DFT results

HfB₂O₅ [P2₁]
functional: r2SCAN
density: 6.47 g/cm³
cohesive energy per atom: 7.11 eV/atom

PdGa₂O₃ (palladium gallium oxide) [P2₁]
functional: r2SCAN
density: 7.12 g/cm³
E_compound − E_competing phases: 60 meV per atom
cohesive energy per atom: 4.73 eV/atom
DOS(EF): 0.22 per eV per atom

CaAg₂S₂ (calcium silver sulfide) [P3̄m1]
functional: r2SCAN
density: 5.13 g/cm³
E_compound − E_competing phases: 21 meV per atom
cohesive energy per atom: 3.78 eV/atom

AuGeI₅ [C2/c]
functional: r²SCAN+rVV10
density: 5.02 g/cm³
E_compound − E_competing phases: 40 meV per atom
cohesive energy per atom: 2.34 eV/atom